According to HSE12s, BeNaAgSiSe4 (I-4, no. 82) (I-4 ordering, 33% unlike pairs) (remark: doubtful: it includes the strain energy of another functional's geometry) has an E − E(I-4 order, 100% unlike pairs) of 93.49 meV atom⁻¹.